Simulation summary

We ran r2SCAN+rVV10 on Nb₂CuS₄ in bilayer form and found that its normal traction–separation stiffness is 79.8 GPa/nm, its shear-mode force constant per unit area is 11.4 GPa/nm and its interlayer gap measured between outermost atom centers is 3.04 Å.

When ZrTe in bilayer form is calculated with r2SCAN+rVV10, the normal traction–separation stiffness is 66.2 GPa/nm, the shear-mode force constant per unit area is 39.4 GPa/nm and the interlayer gap measured between outermost atom centers is 2.89 Å.

We ran r2SCAN+rVV10 on ScOI in bilayer form (remark: this method failed a lab check: normal stiffness) and found that its normal traction–separation stiffness is 37.8 GPa/nm.

We ran r2SCAN+rVV10 on NbS₂ in bilayer form and found that its normal traction–separation stiffness is 76.7 GPa/nm, its shear-mode force constant per unit area is 24.5 GPa/nm and its interlayer gap measured between outermost atom centers is 2.92 Å.

We ran r2SCAN+rVV10 on In₂S₅ in bilayer form and found that its normal traction–separation stiffness is 83.4 GPa/nm, its shear-mode force constant per unit area is 35.8 GPa/nm and its interlayer gap measured between outermost atom centers is 2.55 Å.

We ran r2SCAN+rVV10 on Bi₂Te₂S in bilayer form and found that its normal traction–separation stiffness is 34.7 GPa/nm, its shear-mode force constant per unit area is 14.2 GPa/nm and its interlayer gap measured between outermost atom centers is 3.158 Å.

We ran r2SCAN+rVV10 on CrGeTe₃ in bilayer form and found that its normal traction–separation stiffness is 42.6 GPa/nm, its shear-mode force constant per unit area is 13.2 GPa/nm and its interlayer gap measured between outermost atom centers is 3.51 Å.